We ran r²SCAN on BaGe6 in Cmcm (remark: metallic, and in good metals electrons carry most of the heat) and found that its electronic thermal conductivity from the Wiedemann–Franz law at 300 K is 18 W/m·K, its Pugh's ratio B/G is 1.46, its longitudinal sound velocity v_L is 4.26 km/s, its transverse acoustic velocity is 2.55 km/s, its Debye velocity is 2.82 km/s, its T_Debye is 295 K and its amorphous limit of the lattice thermal conductivity is 0.64 W/m·K.
We ran r²SCAN on TiRh2Zn in Fm-3m (remark: metallic, and in good metals electrons carry most of the heat) and found that its electronic thermal conductivity from the Wiedemann–Franz law at 300 K is 58 W/m·K, its Pugh's ratio B/G is 2.22, its longitudinal sound velocity v_L is 5.97 km/s, its transverse acoustic velocity is 3.17 km/s, its Debye velocity is 3.54 km/s, its T_Debye is 439 K and its amorphous limit of the lattice thermal conductivity is 1.2 W/m·K.